Calculated properties

La3TiSb5 in P63/mcm / r²SCAN+rVV10 / E_hull 0.0 meV/atom / cohesive energy E_c 4.69 eV/atom / N(E_F) 0.31 per eV per atom / Sommerfeld constant without mass enhancement 6.57 mJ/(mol K²) / density ρ 7.16 g/cm³ / formation energy E_f calculated with spin–orbit coupling (SOC) -1.193 eV/atom
AlP in P42/mnm / DFT (r2SCAN) / vibrational entropy at 50 K 2.2 J/(mol K) / vibrational entropy at 100 K 9.6 J/(mol K) / vibrational entropy at 200 K 27.2 J/(mol K) / vibrational entropy at 298 K 42.2 J/(mol K) / vibrational entropy at 600 K 73.6 J/(mol K) / vibrational entropy at 1000 K 98.2 J/(mol K); vs measured: AlP (F-43m): standard entropy = 11.3 cal/(mol K) (298 K)
tetragonal LiNi2As2 in #139 / PBEsol+DMFT / electronic heat capacity coefficient 7.950 mJ/(mol K²)
Mg2AgSn in P4/mmm / DFT (r2SCAN) / E_hull 91 meV/atom / cohesive energy E_c 2.50 eV/atom / N(E_F) 0.33 per eV per atom / Sommerfeld constant without mass enhancement 3.08 mJ/(mol K²) / density ρ 5.48 g/cm³ / formation energy E_f calculated with spin–orbit coupling (SOC) -0.117 eV/atom
Ni8Al in I4/mmm, (001) surface, 3.5 Å film / PBEsol+DMFT / electronic heat capacity coefficient 224.19 mJ/(mol K²)
tetragonal Sr2Pt4AgIn3 in #115 / DFT (r2SCAN) / E_hull 57 meV/atom / cohesive energy E_c 4.33 eV/atom / N(E_F) 0.39 per eV per atom / Sommerfeld constant without mass enhancement 9.2 mJ/(mol K²) / density ρ 10.44 g/cm³ / formation energy E_f calculated with spin–orbit coupling (SOC) -0.662 eV/atom
amorphous Fe–Nb–Si (65 at.% Fe, 20 at.% Nb and 15 at.% Si) / DFT (r2SCAN) (remark: a learned potential made the glass; some cells are partly ordered) / vibrational entropy at 300 K 3.48 k_B per atom / zero-point energy 38.6 meV/atom
tetragonal NiCo4 in #87 / PBEsol+DMFT / electronic heat capacity coefficient 77.85 mJ/(mol K²)
monoclinic Rh6SiB3 in #11 / DFT (r2SCAN) / E_hull 62 meV/atom / cohesive energy E_c 6.03 eV/atom / N(E_F) 0.57 per eV per atom / Sommerfeld constant without mass enhancement 13.5 mJ/(mol K²) / density ρ 9.46 g/cm³
orthorhombic LaMgB3O7 in #67 / DFT (r2SCAN) / molar heat capacity at constant volume at 50 K 14 J/(mol K) / molar heat capacity at constant volume at 100 K 47 J/(mol K) / molar heat capacity at constant volume at 200 K 116 J/(mol K) / molar heat capacity at constant volume at 298 K 170 J/(mol K) / molar heat capacity at constant volume at 600 K 250 J/(mol K) / molar heat capacity at constant volume at 1000 K 280 J/(mol K)
tetragonal Y5Ni2Sb in #140 / DFT (r2SCAN) / E_hull 16 meV/atom / cohesive energy E_c 4.61 eV/atom / N(E_F) 0.81 per eV per atom / Sommerfeld constant without mass enhancement 15.20 mJ/(mol K²) / density ρ 5.81 g/cm³ / formation energy E_f calculated with spin–orbit coupling (SOC) -0.555 eV/atom
tetragonal RbK2Cu2Cl7 in #139 / r²SCAN+rVV10 / E_hull 14 meV/atom / cohesive energy E_c 3.24 eV/atom / N(E_F) 0.20 per eV per atom / Sommerfeld constant without mass enhancement 5.6 mJ/(mol K²) / density ρ 3.12 g/cm³